With DFT (r2SCAN), we obtain for GaIn2 [C2/m, no. 12] a magnitude of the Ga quadrupole coupling constant of 8.67 MHz and a highest Ga NQR frequency of 4.35 MHz.
Calculations on CsNaPtBr6 [P312] with r²SCAN+rVV10 yield a magnitude of the Na quadrupole coupling constant of 1.12 MHz, a highest Na NQR frequency of 0.560 MHz, a bromine electric field gradient (V_zz) of 58.2 ×10²¹ V/m², a (V_xx − V_yy)/V_zz at the Br site of 0.12, a magnitude of the Br quadrupole coupling constant of 434 MHz and a highest Br NQR frequency of 218 MHz.
Calculations on KLaSe2 [R-3m, no. 166] with r²SCAN+rVV10 yield a magnitude of the La quadrupole coupling constant of 19.8 MHz, a highest La NQR frequency of 4.25 MHz, a selenium electric field gradient (V_zz) of 0.49 ×10²¹ V/m² and a (V_xx − V_yy)/V_zz at the Se site of 0.00.
With DFT (r2SCAN), we obtain for Bi3O8Re [I213, no. 199] a magnitude of the Re quadrupole coupling constant of 154 MHz and a highest Re NQR frequency of 46.2 MHz.
Calculations on BaCuLaO6Ru [I-4, no. 82] with r²SCAN+U yield a magnitude of the La quadrupole coupling constant of 67.7 MHz, a highest La NQR frequency of 14.5 MHz, a copper electric field gradient (V_zz) of -19.3 ×10²¹ V/m², a (V_xx − V_yy)/V_zz at the Cu site of 0.00, a magnitude of the Cu quadrupole coupling constant of 102 MHz and a highest Cu NQR frequency of 51.2 MHz.
With DFT (r2SCAN), we obtain for GaIn [C2/m, no. 12] a magnitude of the Ga quadrupole coupling constant of 23.1 MHz and a highest Ga NQR frequency of 11.6 MHz.
Calculations on CsHO [Pnma, no. 62] with DFT (r2SCAN) yield a magnitude of the O quadrupole coupling constant of 7.66 MHz, a highest O NQR frequency of 2.30 MHz, a hydrogen electric field gradient (V_zz) of 4.08 ×10²¹ V/m², a (V_xx − V_yy)/V_zz at the H site of 0.00, a magnitude of the H quadrupole coupling constant of 0.282 MHz and a highest H NQR frequency of 0.211 MHz.
With r²SCAN+rVV10, we obtain for BaPdTe3Zr [P21/m, no. 11] a magnitude of the Pd quadrupole coupling constant of 32.5 MHz, a highest Pd NQR frequency of 9.39 MHz, a zirconium electric field gradient (V_zz) of -4.12 ×10²¹ V/m², a (V_xx − V_yy)/V_zz at the Zr site of 0.41, a magnitude of the Zr quadrupole coupling constant of 17.5 MHz and a highest Zr NQR frequency of 5.10 MHz.
With DFT (r2SCAN), we obtain for changchengite (BiIrS) a magnitude of the S quadrupole coupling constant of 1.18 MHz and a highest S NQR frequency of 0.590 MHz.
Calculations on SrLa2SnN [P4/mmm] with r²SCAN+rVV10 yield a magnitude of the La quadrupole coupling constant of 150 MHz, a highest La NQR frequency of 32.2 MHz, a tin electric field gradient (V_zz) of 1.91 ×10²¹ V/m², a (V_xx − V_yy)/V_zz at the Sn site of 0.00, a nitrogen electric field gradient (V_zz) of 2.01 ×10²¹ V/m² and a (V_xx − V_yy)/V_zz at the N site of 0.00.
With DFT (r2SCAN), we obtain for LiSb(BO3)2 [P21/c] a magnitude of the Sb quadrupole coupling constant of 33.0 MHz, a highest Sb NQR frequency of 8.79 MHz, a boron electric field gradient (V_zz) of 2.87 ×10²¹ V/m², a (V_xx − V_yy)/V_zz at the B site of 0.06, a magnitude of the B quadrupole coupling constant of 2.82 MHz and a highest B NQR frequency of 1.41 MHz.
Calculations on Al2Ca2InPd5 [P4/mbm, no. 127] with DFT (r2SCAN) yield a magnitude of the In quadrupole coupling constant of 82.0 MHz, a highest In NQR frequency of 13.7 MHz, an aluminum electric field gradient (V_zz) of -0.98 ×10²¹ V/m², a (V_xx − V_yy)/V_zz at the Al site of 0.25, a magnitude of the Al quadrupole coupling constant of 3.47 MHz and a highest Al NQR frequency of 1.03 MHz.